First-principles data

With r2SCAN+rVV10, we obtain for Rb₂FeCrSe₄ (Fddd) a mean Bader effective charge QB of Rb of 0.82 e, a mean Bader effective charge QB of Fe of 0.91 e, a mean Bader effective charge QB of Cr of 1.14 e and a mean Bader effective charge QB of Se of -0.92 e.
Calculations on Ba₂Cu (C2/m) with r2SCAN meta-GGA yield a ΔHf of 0.03 eV atom⁻¹.
With PET-OMAD-S (machine-learned potential), we obtain for InGa3As4 (Pmm2) (+0.5% biaxial strain in the (010) plane) a lowest optical phonon frequency at Γ (imaginary shown as negative) of 50.58 cm⁻¹.
Calculations on Te on As's site in RhAs2 (P21/c) (site 4e at 0.34 0.63 0.13) with HSE06 hybrid DFT (remark: further charges may be stable) yield an E(1+/0) - E_VBM of 0.71 eV and an E_CBM - E(1+/0) of 0.01 eV.
With HSE06+SOC, we obtain for n-type carriers in InBi (P4/nmm) a (S²σ/τ)_max at T = 300 K of 8.9 ×10¹⁰ W/(m K² s), a (S²σ/τ)_max at T = 600 K of 29 ×10¹⁰ W/(m K² s) and a (S²σ/τ)_max at T = 900 K of 39 ×10¹⁰ W/(m K² s).
Calculations on SrCaSn4O10 (P1) with r2SCAN meta-GGA yield a CBM effective mass of 0.32 m₀.
Calculations on Ti2AuSn (P4/mmm) with r2SCAN meta-GGA yield a 3d-projected electron count per Ti site in the occupied bands of 2.9, a band center ε_3d − EF of occupied Ti states of -1.88 eV, a 5d-projected electron count per Au site in the occupied bands of 9.5, a band center ε_5d − EF of occupied Au states of -5.45 eV, a 5s-projected electron count per Sn site in the occupied bands of 1.4 and a band center ε_5s − EF of occupied Sn states of -8.46 eV.
With r2SCAN+rVV10 with HSE06 band edges, we obtain for a cubic AlAs(110)/tetragonal Ga₂AsP(100) [zincblende (110)] junction (remark: not checked against measurements) a VBM of the film relative to the substrate of -0.36 eV and a CBM of the film relative to the substrate of -0.14 eV.
Calculations on SrCa₂Ni₂ (C2/c) with r2SCAN meta-GGA yield a net spin moment of 0.13 μB per atom.
Calculations on Al6NP5 (P3m1) with PET-MAD-S 1.6 (machine-learned potential) yield a VRH shear modulus G of 46.22 GPa, a polycrystalline Young's modulus (Hill) of 118.5 GPa, an elastic modulus C11 of 148.9 GPa, an elastic modulus C12 of 70.37 GPa, an elastic modulus C13 of 45.42 GPa and an elastic modulus C33 of 197.4 GPa.
With GGA-PBEsol, we obtain for Ga3AlSb2As2 (Amm2) a ΔHf of -0.20 eV atom⁻¹.
Calculations on In₂AlMoO₆ (R3) (T = 600 K) with r2SCAN+U yield a 50% thermal conductivity accumulation frequency at 100 nm grain size of 81 cm⁻¹ and a 90% thermal conductivity accumulation frequency at 100 nm grain size of 167 cm⁻¹.